cubic Co₃Te₄ in Fd3̄m, No. 227 / GGA-PBE (remark: doubtful) / magnetic moment per formula unit 0.42 μB
HfTiN2 in P63/mmc / GGA-PBEsol / magnetic moment 0.00 μB/formula unit
monoclinic La₄Al₆O₁₅ in C2/c, No. 15 / HSE / net moment 0.00 μB per formula unit
rhombohedral NbSeBr in R3m, No. 160 / r²SCAN+rVV10 / magnetic moment 0.00 μB/formula unit
triclinic Sr₇CrTa₄V₄O₂₄ in P1, No. 1 / r²SCAN+U / net moment 0.00 μB per formula unit
hexagonal HfCrAlC in P6₃mc, No. 186 / GGA-PBE (remark: another spin order may be lower) / magnetic moment 0.83 μB/formula unit
pyrochlore Gd₂Ti₂O₇ / r²SCAN / total magnetic moment 0.00 μB/formula unit
cubic MnRu in Pm3̄m, No. 221 / r²SCAN / total magnetic moment 3.15 μB/formula unit
tetragonal CoCu₂Al₂ in I4mm, No. 107 / r²SCAN+rVV10 (remark: another spin order may be lower) / net magnetic moment 0.77 μB per formula unit
monoclinic PNO₅ in P2₁/m, No. 11 / r²SCAN+rVV10 / net moment 0.00 μB per formula unit
hexagonal LaMgGa in P6̄2m, No. 189 / GGA-PBEsol / magnetic moment per formula unit 0.00 μB
orthorhombic Cs₂SiO₂F₂ in Pnma, No. 62 / r²SCAN / magnetic moment per formula unit 0.00 μB